r2SCAN+rVV10 gives Ag₅Te₃ [I4/mcm, #140] an avg. Bader vol. (Ag) of 20.5 Å^3 and an avg. Bader vol. (Te) of 30.8 Å^3.

DFT-HSE06 gives InCu₃AuCo [P3m1, #156] (in the PdAuCu₃In lattice) a near-Fermi-level density of states (DOS, window half-width ≈ 0.2 eV) of 0.282 states/eV per atom, a spin polarization around the Fermi energy of -11.87 % and a maximum atom-resolved spin moment of 2.025 μB.

r2SCAN+rVV10 and r2SCAN gives monoclinic germanium monoarsenide [C2/m, #12] a mean polar LO phonon energy of 25 meV.

DFT-PBEsol gives Ti4Mo2Mn7 [R-3m] a B_0 of 240 GPa.

DFT-r2SCAN gives PdVGeSi [Pmn2₁, #31] (in the HfPdGeSi lattice) a minimum optical phonon frequency ω_min at the Γ point (imaginary modes negative) of 82.88 1/cm.

DFT-HSE06 predicts that the (101̄0) Ni₃Sr₂ surface [P3̄m1, #164] (10.5 Å thick layer) (remark: doubtful: the cells may be in different spin or electronic states, so their differences needn't come from the stated change) has a near-Fermi-level density of states (DOS, window half-width ≈ 0.2 eV) of 0.629 states/eV per atom.

r2SCAN+rVV10 predicts that MnCe₃Tl₄Se₈ [R3̄m, #166] has a net magnetic moment μ of 0.00 μ_B/atom.

DFT-PBEsol predicts that TlPbCsCl₆ [P312, #149] (+2% equibiaxial strain in (112̄0)) (remark: without LO-TO splitting) has a highest-frequency Γ mode without LO–TO splitting of 234 1/cm.

DFT-r2SCAN gives CuPt₂Ir [Cmmm, #65] a V_zz(Cu) of -1.42 ×10²¹ V/m², an EFG asymmetry (Cu) of 0.02, a magnitude of the Cu quadrupole coupling constant of 7.58 MHz and a highest Cu NQR frequency of 3.79 MHz.

r2SCAN+rVV10 gives amorphous Ti77Hf23 oxide (remark: a learned potential made the glass) an electronic dielectric constant ε_el of 5.38 and an ε_s of 31.2.

DFT-r2SCAN predicts that BiMg2ZrO6 [R3] has a square root of the per-axis mean-square displacement (MSD) of Bi at 0 K of 0.028 Å, a square root of the per-axis mean-square displacement (MSD) of Mg at 0 K of 0.050 Å, a square root of the per-axis mean-square displacement (MSD) of Zr at 0 K of 0.033 Å and a square root of the per-axis mean-square displacement (MSD) of O at 0 K of 0.056 Å.

DFT-r2SCAN gives ZnCuTi₂ [Fm3̄m, #225] a density of electronic states at ε_F of 0.79 per eV per atom.